DFT results

Task: estimate the SCAN result for Ba2ClCsS4Sn (space group P21/c, no. 14).
Answer: unit cell volume 1126 Å³ and number of formula units Z 4

Task: estimate the r2SCAN meta-GGA result for F4Zr (space group C2/c, no. 15).
Answer: unit cell volume (Z = 12) 736.2 Å³

Task: estimate the GGA-PBEsol result for KNi2Se2 (space group I4/mmm, no. 139).
Answer: unit cell volume 192.4 Å³ and number of formula units Z 2

Q: What does r2SCAN meta-GGA give for Ba5PdPb4 (space group P-1)?
A: The unit cell volume is 796.4 Å³ and the number of formula units Z is 2.

Task: estimate the CHGNet 0.3.0 (machine-learned potential) result for O3PbRu (space group Pm-3m, no. 221).
Answer: unit cell volume 64.02 Å³, number of atoms in the cell 5 and volume per atom 12.80 Å³

Task: estimate the r2SCAN meta-GGA result for Au2Cu4MgZn (space group C222, no. 21).
Answer: unit cell volume 223.0 Å³ and number of atoms in the cell 16

Q: What does GGA-PBEsol give for MgZr4 (space group C2/m, no. 12)?
A: The unit cell volume (10 atoms) is 220.8 Å³.

Q: What does rev-vdW-DF2 give for L12 PdAu3 (space group Pm-3m)?
A: The unit cell volume is 67.35 Å³, the number of atoms in the cell is 4 and the volume per atom is 16.84 Å³.

Q: What does optB88-vdW give for S2Ta (space group C2/m, no. 12)?
A: The unit cell volume is 118.1 Å³ and the number of atoms in the cell is 6.

Task: estimate the r2SCAN meta-GGA result for NbPd2 (space group Immm, no. 71).
Answer: unit cell volume (6 atoms) 93.60 Å³

Task: estimate the SevenNet-0 (machine-learned potential) result for N2NbTa (space group Amm2, no. 38).
Answer: unit cell volume 176.4 Å³, number of formula units Z 4 and volume per atom 11.02 Å³

Q: What does PBE+D3(BJ) give for skippenite (Bi2Se2Te)?
A: The unit cell volume (hexagonal axes) is 446.9 Å³ and the number of formula units Z is 3.